## AgMn₃(CO₃)₄ in R32, #155
r2SCAN+U results
plasma energy ħω_p: 0.97 eV
√⟨v_F²⟩: 1.17 ×10⁵ m/s
ρ0λ product: 65.3 ×10⁻¹⁶ Ω m²
ħω_p,min: 0.86 eV
highest plasma frequency ωp in any direction: 1.02 eV
product of resistivity and electron mean free path along the most favourable axis: 62.0 ×10⁻¹⁶ Ω m²

## Y₂Ni₂Ga in Cmmm, #65
r2SCAN results
plasma energy ħω_p: 4.48 eV
√⟨v_F²⟩: 5.26 ×10⁵ m/s
ρ0λ product: 13.4 ×10⁻¹⁶ Ω m²
ħω_p,min: 3.08 eV
highest plasma frequency ωp in any direction: 5.25 eV
product of resistivity and electron mean free path along the most favourable axis: 9.48 ×10⁻¹⁶ Ω m²

## Rb₃Ag₂HgCl₉ in P-3m1, #164
r2SCAN+rVV10 results
plasma energy ħω_p: 2.19 eV
√⟨v_F²⟩: 4.39 ×10⁵ m/s
ρ0λ product: 49.4 ×10⁻¹⁶ Ω m²
ħω_p,min: 2.11 eV
highest plasma frequency ωp in any direction: 2.23 eV
product of resistivity and electron mean free path along the most favourable axis: 48.9 ×10⁻¹⁶ Ω m²

## Nb₆NiPd in I4/mmm, #139
r2SCAN results
plasma energy ħω_p: 4.35 eV
√⟨v_F²⟩: 3.45 ×10⁵ m/s
ρ0λ product: 10.2 ×10⁻¹⁶ Ω m²
ħω_p,min: 3.78 eV
highest plasma frequency ωp in any direction: 4.61 eV
product of resistivity and electron mean free path along the most favourable axis: 9.06 ×10⁻¹⁶ Ω m²

## Sc₂PTe₂ in R-3m, #166
r2SCAN+rVV10 results
plasma energy ħω_p: 3.18 eV
√⟨v_F²⟩: 4.58 ×10⁵ m/s
ρ0λ product: 23.6 ×10⁻¹⁶ Ω m²
ħω_p,min: 1.65 eV
highest plasma frequency ωp in any direction: 3.71 eV
product of resistivity and electron mean free path along the most favourable axis: 17.4 ×10⁻¹⁶ Ω m²

## Sr₂PtCu in P2₁/m, #11
r2SCAN results
plasma energy ħω_p: 3.28 eV
√⟨v_F²⟩: 5.58 ×10⁵ m/s
ρ0λ product: 27.5 ×10⁻¹⁶ Ω m²
ħω_p,min: 2.52 eV
highest plasma frequency ωp in any direction: 4.26 eV
product of resistivity and electron mean free path along the most favourable axis: 17.5 ×10⁻¹⁶ Ω m²

## YSc₂PdO in P4/mmm, #123
r2SCAN results
plasma energy ħω_p: 3.12 eV
√⟨v_F²⟩: 2.63 ×10⁵ m/s
ρ0λ product: 15.0 ×10⁻¹⁶ Ω m²
ħω_p,min: 3.01 eV
highest plasma frequency ωp in any direction: 3.17 eV
product of resistivity and electron mean free path along the most favourable axis: 14.4 ×10⁻¹⁶ Ω m²

## Ag₃Zn₇Al in P3m1, #156
r2SCAN results
plasma energy ħω_p: 6.70 eV
√⟨v_F²⟩: 10.1 ×10⁵ m/s
ρ0λ product: 11.9 ×10⁻¹⁶ Ω m²
ħω_p,min: 6.47 eV
highest plasma frequency ωp in any direction: 6.80 eV
product of resistivity and electron mean free path along the most favourable axis: 11.7 ×10⁻¹⁶ Ω m²

## RhPdPtSn in Pmmm, #47
r2SCAN results
plasma energy ħω_p: 3.93 eV
√⟨v_F²⟩: 3.05 ×10⁵ m/s
ρ0λ product: 10.5 ×10⁻¹⁶ Ω m²
ħω_p,min: 3.75 eV
highest plasma frequency ωp in any direction: 4.04 eV
product of resistivity and electron mean free path along the most favourable axis: 10.4 ×10⁻¹⁶ Ω m²

## ScRuCuGa in F-43m, #216
r2SCAN results
plasma energy ħω_p: 5.47 eV
√⟨v_F²⟩: 5.70 ×10⁵ m/s
ρ0λ product: 9.48 ×10⁻¹⁶ Ω m²

## La₃Zn₈ in Immm, #71
r2SCAN results
plasma energy ħω_p: 3.86 eV
√⟨v_F²⟩: 4.05 ×10⁵ m/s
ρ0λ product: 14.3 ×10⁻¹⁶ Ω m²
ħω_p,min: 3.04 eV
highest plasma frequency ωp in any direction: 4.46 eV
product of resistivity and electron mean free path along the most favourable axis: 10.0 ×10⁻¹⁶ Ω m²

## Sr₂AuUS₅ in Cmc2₁, #36
r2SCAN results
plasma energy ħω_p: 1.28 eV
√⟨v_F²⟩: 2.15 ×10⁵ m/s
ρ0λ product: 73.0 ×10⁻¹⁶ Ω m²
ħω_p,min: 0.09 eV
highest plasma frequency ωp in any direction: 1.77 eV
product of resistivity and electron mean free path along the most favourable axis: 35.4 ×10⁻¹⁶ Ω m²

## Mn₅GeB₂ in I4/mcm, #140
r2SCAN results
plasma energy ħω_p: 2.46 eV
√⟨v_F²⟩: 2.06 ×10⁵ m/s
ρ0λ product: 18.2 ×10⁻¹⁶ Ω m²
ħω_p,min: 2.38 eV
highest plasma frequency ωp in any direction: 2.60 eV
product of resistivity and electron mean free path along the most favourable axis: 16.1 ×10⁻¹⁶ Ω m²

## AgPdBr₅ in C2/c, #15
r2SCAN+rVV10 results
plasma energy ħω_p: 1.22 eV
√⟨v_F²⟩: 2.39 ×10⁵ m/s
ρ0λ product: 101 ×10⁻¹⁶ Ω m²
ħω_p,min: 0.38 eV
highest plasma frequency ωp in any direction: 2.03 eV
product of resistivity and electron mean free path along the most favourable axis: 40.9 ×10⁻¹⁶ Ω m²

## Ca3Pt2Bi3 in Cmcm
r2SCAN+rVV10 results
plasma energy ħω_p: 2.55 eV
√⟨v_F²⟩: 4.61 ×10⁵ m/s
ρ0λ product: 36.6 ×10⁻¹⁶ Ω m²
ħω_p,min: 2.03 eV
highest plasma frequency ωp in any direction: 3.08 eV
product of resistivity and electron mean free path along the most favourable axis: 26.3 ×10⁻¹⁶ Ω m²

## Sr₄NTe₂ in I4/mmm, #139
r2SCAN+rVV10 results
plasma energy ħω_p: 2.56 eV
√⟨v_F²⟩: 4.43 ×10⁵ m/s
ρ0λ product: 35.9 ×10⁻¹⁶ Ω m²
ħω_p,min: 1.44 eV
highest plasma frequency ωp in any direction: 2.96 eV
product of resistivity and electron mean free path along the most favourable axis: 27.4 ×10⁻¹⁶ Ω m²

## BaAuGa₂Si in Imm2, #44
r2SCAN results
plasma energy ħω_p: 4.49 eV
√⟨v_F²⟩: 7.07 ×10⁵ m/s
ρ0λ product: 18.2 ×10⁻¹⁶ Ω m²
ħω_p,min: 3.48 eV
highest plasma frequency ωp in any direction: 4.95 eV
product of resistivity and electron mean free path along the most favourable axis: 15.1 ×10⁻¹⁶ Ω m²

## Zr3Co8Cu in R3m
r2SCAN results
plasma energy ħω_p: 2.53 eV
√⟨v_F²⟩: 1.84 ×10⁵ m/s
ρ0λ product: 17.4 ×10⁻¹⁶ Ω m²
ħω_p,min: 2.36 eV
highest plasma frequency ωp in any direction: 2.61 eV
product of resistivity and electron mean free path along the most favourable axis: 17.1 ×10⁻¹⁶ Ω m²

## LaMg4Ag in P-62m
r2SCAN results
plasma energy ħω_p: 3.15 eV
√⟨v_F²⟩: 3.89 ×10⁵ m/s
ρ0λ product: 20.7 ×10⁻¹⁶ Ω m²
ħω_p,min: 2.27 eV
highest plasma frequency ωp in any direction: 4.41 eV
product of resistivity and electron mean free path along the most favourable axis: 10.8 ×10⁻¹⁶ Ω m²

## NdNi4Cd in F-43m
r2SCAN results
plasma energy ħω_p: 3.20 eV
√⟨v_F²⟩: 3.62 ×10⁵ m/s
ρ0λ product: 18.1 ×10⁻¹⁶ Ω m²
spin polarisation of the current: -31 %

## Y2MnFeSi2 in P-4m2
r2SCAN results
plasma energy ħω_p: 1.79 eV
√⟨v_F²⟩: 1.98 ×10⁵ m/s
ρ0λ product: 33.2 ×10⁻¹⁶ Ω m²
ħω_p,min: 1.76 eV
highest plasma frequency ωp in any direction: 1.86 eV
product of resistivity and electron mean free path along the most favourable axis: 31.8 ×10⁻¹⁶ Ω m²

## La2CS in R-3m
r2SCAN results
plasma energy ħω_p: 0.56 eV
√⟨v_F²⟩: 2.23 ×10⁵ m/s
ρ0λ product: 389 ×10⁻¹⁶ Ω m²
ħω_p,min: 0.54 eV
highest plasma frequency ωp in any direction: 0.57 eV
product of resistivity and electron mean free path along the most favourable axis: 376 ×10⁻¹⁶ Ω m²

## Y₄ZrRh₃ in I4/mcm, #140
r2SCAN results
plasma energy ħω_p: 2.05 eV
√⟨v_F²⟩: 2.09 ×10⁵ m/s
ρ0λ product: 26.7 ×10⁻¹⁶ Ω m²
ħω_p,min: 2.01 eV
highest plasma frequency ωp in any direction: 2.07 eV
product of resistivity and electron mean free path along the most favourable axis: 26.5 ×10⁻¹⁶ Ω m²

## Pt6Cu2Al in P42/mnm
r2SCAN results
plasma energy ħω_p: 3.99 eV
√⟨v_F²⟩: 4.11 ×10⁵ m/s
ρ0λ product: 14.2 ×10⁻¹⁶ Ω m²
ħω_p,min: 3.90 eV
highest plasma frequency ωp in any direction: 4.04 eV
product of resistivity and electron mean free path along the most favourable axis: 13.7 ×10⁻¹⁶ Ω m²